DFT results

Within r2SCAN, a neutral P vacancy (V_P) in HgBa₂PSb [P1̄] (30-atom cell) is found to have a calculated largest eigenvalue gap in the neighborhood of the Fermi level of 0.624 eV and a calculated energy separation between the highest filled and lowest empty states of 0.000 eV. As measured, undoped SrGa2O4 (phase not stated) has an optical gap of 4.7 eV (optical absorption). A neutral O vacancy (site 1 of 3) in SrGa2O4 [Ama2] (42-atom cell) was studied in HISS, where its calculated largest eigenvalue gap in the neighborhood of the Fermi level equals 4.128 eV and its calculated energy separation between the highest filled and lowest empty states equals 4.128 eV. A Ta-for-Ti substitution (Ta_Ti) in half-Heusler PtTiGe (1 in 8) was studied in PBEsol, where its calculated largest eigenvalue gap in the neighborhood of the Fermi level equals 0.929 eV and its calculated energy separation between the highest filled and lowest empty states equals 0.000 eV. Within HSE06, Al₂Ga₃InN₆ [C222] is found to have a calculated largest eigenvalue gap in the neighborhood of the Fermi level of 3.060 eV and a calculated energy separation between the highest filled and lowest empty states of 3.060 eV. Mg substituting for Ni in NiRhF6 [R-3] (1 in 4) was studied in HSE06 (remark: doubtful), where its calculated largest eigenvalue gap in the neighborhood of the Fermi level equals 1.952 eV. Within HSE06, a Ga-for-Cu substitution (Ga_Cu) in PbCuF₆ [P1̄] (1 in 4) (remark: doubtful: the moment doesn't fit the electron count, so bands are partly filled on this k-mesh) is found to have a calculated largest eigenvalue gap in the neighborhood of the Fermi level of 1.677 eV, a calculated energy separation between the highest filled and lowest empty states of 0.000 eV, a total spin moment ms of the cell of 2.25 μ_B and a largest on-site spin moment of 0.831 μ_B. In the lab, undoped Se (hexagonal (grey, metallic), P3121) shows a band gap of 1.79 eV (300 K). Mg substituting for Se in trigonal Se [P3121] (5.56% Mg) was studied in TASK, where its calculated largest eigenvalue gap in the neighborhood of the Fermi level equals 0.886 eV and its calculated energy separation between the highest filled and lowest empty states equals 0.886 eV. Within HSE06+D3(BJ), a neutral S vacancy (site 1 of 5) in Hf4S5Te3 [Pm] (24-atom cell) is found to have a calculated largest eigenvalue gap in the neighborhood of the Fermi level of 0.293 eV and a calculated energy separation between the highest filled and lowest empty states of 0.293 eV. Within HSE06, Hf substituting for V in Ag3VSe4 [Pmn21] (1 in 4) is found to have a calculated largest eigenvalue gap in the neighborhood of the Fermi level of 1.092 eV and a calculated energy separation between the highest filled and lowest empty states of 0.000 eV. A Li-for-P substitution (Li_P) (site 4 of 5) in beryllium diphosphide [C2/c] (1 in 32) was studied in HSE06, where its calculated largest eigenvalue gap in the neighborhood of the Fermi level equals 1.036 eV and its calculated energy separation between the highest filled and lowest empty states equals 1.036 eV. Within HISS, Ca2Ta2O7 [Fd-3m] is found to have a calculated largest eigenvalue gap in the neighborhood of the Fermi level of 4.656 eV and a calculated energy separation between the highest filled and lowest empty states of 4.656 eV. Within HSE06, a neutral Pt interstitial in TiSnPtS6 [Cm] (27-atom cell) is found to have a calculated largest eigenvalue gap in the neighborhood of the Fermi level of 0.595 eV and a calculated energy separation between the highest filled and lowest empty states of 0.000 eV. ordered MgGe₀.₅Si₀.₅N₂ [Pmn2₁] was studied in PBEsol, where its calculated largest eigenvalue gap in the neighborhood of the Fermi level equals 2.436 eV and its calculated energy separation between the highest filled and lowest empty states equals 2.436 eV. Within HSE06, a neutral Al vacancy (V_Al) (site 4 of 4) in Al₄CdP₄Se [R3m] (40-atom cell) is found to have a calculated largest eigenvalue gap in the neighborhood of the Fermi level of 1.153 eV and a calculated energy separation between the highest filled and lowest empty states of 0.000 eV. Within CAM-B3LYP, an Al-for-Se substitution (Al_Se) (site 2 of 2) in selenious anhydride [Pmc2₁] (1 in 8) (remark: doubtful) is found to have a calculated largest eigenvalue gap in the neighborhood of the Fermi level of 6.520 eV. Within r2SCAN, Sc6MoO12 [R-3] is found to have a calculated largest eigenvalue gap in the neighborhood of the Fermi level of 2.813 eV and a calculated energy separation between the highest filled and lowest empty states of 2.813 eV.